We ran r2SCAN on tetragonal Zr2Pd2GaBi (I-42d) and found that its bulk modulus B is 122 GPa.
We ran r2SCAN on orthorhombic Ba2Fe3As4 (Ibam) and found that its magnetic moment is 0.0 μB per atom.
When half-Heusler LiCdAs (F-43m) is calculated with PBEsol, the calculated density is 5.329 g/cm^3, the ⟨dNN⟩ is 2.699 Å, the unit-cell parameter a is 6.233 Å and the Cd-site bond length averaged over the 4 nearest neighbours is 2.699 Å.
We ran r2SCAN+rVV10 on rhombohedral KNaC6Cl (R3m) (treated as non-magnetic) and found that its enthalpy of formation is -0.5 eV/atom.